GaNiFe₂ (P4/mmm, tetragonal)
functional: PBEsol+DMFT
largest long-lived d-shell local moment in the paramagnetic state: 1.847 μB
maximum instantaneous local moment of a d shell: 2.352 μB

Ni₇Mn (P4/mmm, tetragonal)
functional: PBEsol+DMFT
largest long-lived d-shell local moment in the paramagnetic state: 3.529 μB
maximum instantaneous local moment of a d shell: 3.689 μB

Ta3W2Ru (P4/mmm)
functional: PBEsol+DMFT
largest long-lived d-shell local moment in the paramagnetic state: 0.065 μB
maximum instantaneous local moment of a d shell: 1.494 μB
quasiparticle mass enhancement: 1.025

MnGe4Se5 (I4), (100) surface, 8.7 Å film
functional: PBEsol+DMFT
largest long-lived d-shell local moment in the paramagnetic state: 4.789 μB
maximum instantaneous local moment of a d shell: 4.812 μB

body-centered cubic Nb
functional: PBEsol+DMFT
largest long-lived d-shell local moment in the paramagnetic state: 0.139 μB
maximum instantaneous local moment of a d shell: 1.745 μB
quasiparticle mass enhancement: 1.122

Ni₄ScAs₂ (P4₂/mnm, tetragonal)
functional: PBEsol+DMFT
largest long-lived d-shell local moment in the paramagnetic state: 0.087 μB
maximum instantaneous local moment of a d shell: 0.994 μB

GaIrRuV (F4̄3m, cubic), P = 4.5 GPa
functional: PBEsol+DMFT
largest long-lived d-shell local moment in the paramagnetic state: 0.806 μB
maximum instantaneous local moment of a d shell: 1.934 μB
quasiparticle mass enhancement: 1.690

Pd₂HfSi (P6₃/mmc, hexagonal)
functional: PBEsol+DMFT
largest long-lived d-shell local moment in the paramagnetic state: 0.020 μB
maximum instantaneous local moment of a d shell: 0.804 μB
quasiparticle mass enhancement: 1.016